Calculated properties

| Formula | Space group | System | Functional | Remark | Result |
|---|---|---|---|---|---|
| tetragonal niobium monosulfide | I4₁md | - | DFT (LDA) | - | average DOS within approximately ±0.2 eV of the Fermi level 0.578 states/eV per atom; average vF 4.522 10⁵ m/s |
| monoclinic PtZn₄(130) | Cm | - | DFT-r2SCAN | - | γ_surf 1.22 J m⁻² |
| orthorhombic ordered In₀.₇₅Ga₀.₂₅ | Cmcm | - | DFT-r2SCAN | - | resistivity × MFP, worst axis 9.17 ×10⁻¹⁶ Ω m² |
| triclinic Ba₇Cu₈HgSi₁₆O₄₈ | P1 | - | DFT-HSE06 | - | average volume per atom 13.8 Å³ per atom |
| orthorhombic RuCo₄Al₅ | Cmmm | (001) in-plane biaxial strain of -1.6% | DFT-PBEsol | - | calculated band gap 0.00 eV |
| La2Mg3In4 | Cmce | - | DFT-r2SCAN | - | unscreened Drude plasma energy 2.85 eV; smallest eigenvalue of the unscreened plasma frequency tensor 2.49 eV; ħω of the lowest plasmon 11.48 eV; plasmonic FOM (−Re ε/Im ε) at 633 nm 0.38; solar absorptance at zero transmittance 37 %; T_lum (film thickness 10 nm) 22 % |
| V2SiO5 | Fddd | - | PBEsol+U | without LO-TO splitting | highest phonon wavenumber at q = 0 (without LO–TO splitting) 973 1/cm |
| monoclinic Sr₂AlSn | P2₁/m | - | DFT-r2SCAN | - | unscreened Drude plasma energy 2.14 eV; smallest eigenvalue of the unscreened plasma frequency tensor 1.27 eV; ħω of the lowest plasmon 10.93 eV; solar absorptance at zero transmittance 57 %; T_lum (film thickness 10 nm) 31 %; bandwidth of hyperbolic dispersion 0.14 eV |
| tetragonal Pd₅Ag₂As | I4/mmm | under biaxial strain of -2.25% in the (110) plane, other dimensions fixed | DFT-PBEsol | - | average DOS within approximately ±0.2 eV of the Fermi level 0.467 states/eV per atom; strain energy 18.39 meV per atom; half-trace of the in-plane stress tensor (compression negative) -9.187 GPa |
| LaPd4Sn6 | I-42m | (001) surface, 10.0 Å film | DFT-PBEsol | - | γ_surf 0.67 J m⁻² |
| rhombohedral BaNiRhCu | R3m | - | DFT-r2SCAN | - | optical dielectric constant (real part, 633 nm) -1.2; imaginary part of the dielectric function at 633 nm 18 |
| triclinic Ir₂WTe₆ | P-1 | - | r2SCAN+rVV10 | - | average volume per atom 25.1 Å³ per atom |
| Mg7ZnGa16Si8As32 | I-42m | (110) surface | DFT-r2SCAN | - | γ_surf 0.72 J m⁻² |
| triclinic C₉H₁₂Br₂CuN₄O₃ | P-1 | - | r2SCAN+rVV10 | - | net magnetic moment μ 0.00 μB/atom |
| CaLa2Si2 | P4/mbm | - | DFT-r2SCAN | metallic, and in good metals electrons carry most of the heat | bulk modulus divided by modulus of rigidity 1.36; vl 5.11 km s⁻¹; transverse elastic wave velocity vt 3.12 km s⁻¹; average speed of sound 3.44 km s⁻¹; θD 339 K; minimum lattice thermal conductivity 0.69 W/mK |
| monoclinic Pd₈Bi₂Te | C2/m | - | DFT-r2SCAN | - | average Bader charge of Pd -0.19 e; average Bader charge of Bi 0.58 e; average Bader charge of Te 0.37 e |